Simulation summary

Q: What does r²SCANh give for ZnInPTe [Pmn21]?
A: The net magnetic moment is 0.0 μB/atom.

Q: What does GGA-PBEsol give for SnCdPbS$_{3}$ [P3m1] (+1.5% isotropic strain within the (0001) plane)?
A: The lowest optical phonon at the zone centre (negative if imaginary) is 53.23 cm⁻¹.

Task: estimate the r²SCAN result for Pt$_{2}$Ta$_{3}$Ti$_{3}$ [Pmm2].
Answer: net magnetic moment 0.0 μB/atom

Q: What does r²SCAN+U give for TlPuVCl6 [P-31c]?
A: The nearest neighbours (V–Cl) is 2.51 Å, the nearest neighbours (Pu–Cl) is 2.74 Å and the nearest neighbours (Tl–Cl) is 3.21 Å.